DFT results

r2SCAN predicts that Y5Si4 (P21/c) has an Y RMS displacement per axis at 0 K of 0.040 angstrom and a Si RMS displacement per axis at 0 K of 0.053 angstrom.

r2SCAN gives BaZnOSe (P3m1) a Ba RMS displacement per axis at 0 K of 0.042 angstrom, a Zn RMS displacement per axis at 0 K of 0.049 angstrom, an O RMS displacement per axis at 0 K of 0.062 angstrom and a Se RMS displacement per axis at 0 K of 0.045 angstrom.

r2SCAN predicts that DyAsSe (Pnma) has a Dy RMS displacement per axis at 0 K of 0.033 angstrom, an As RMS displacement per axis at 0 K of 0.042 angstrom and a Se RMS displacement per axis at 0 K of 0.039 angstrom.

r2SCAN+U+rVV10 gives CoZrBr6 (C2/c) a Co RMS displacement per axis at 0 K of 0.053 angstrom, a Zr RMS displacement per axis at 0 K of 0.044 angstrom and a Br RMS displacement per axis at 0 K of 0.051 angstrom.

r2SCAN+rVV10 predicts that GdSI (Pmmn) has a Gd RMS displacement per axis at 0 K of 0.037 angstrom, a S RMS displacement per axis at 0 K of 0.052 angstrom and an I RMS displacement per axis at 0 K of 0.051 angstrom.

r2SCAN predicts that NaOsO3 (Pnma) has a Na RMS displacement per axis at 0 K of 0.062 angstrom, an Os RMS displacement per axis at 0 K of 0.024 angstrom and an O RMS displacement per axis at 0 K of 0.055 angstrom.

r2SCAN+U predicts that SrMnTeO6 (P312) has a Sr RMS displacement per axis at 0 K of 0.041 angstrom, a Mn RMS displacement per axis at 0 K of 0.036 angstrom, a Te RMS displacement per axis at 0 K of 0.029 angstrom and an O RMS displacement per axis at 0 K of 0.055 angstrom.

r2SCAN+U predicts that elpasolite Rb2NaFeF6 has a Rb RMS displacement per axis at 0 K of 0.049 angstrom, a Na RMS displacement per axis at 0 K of 0.061 angstrom, a Fe RMS displacement per axis at 0 K of 0.041 angstrom and a F RMS displacement per axis at 0 K of 0.069 angstrom.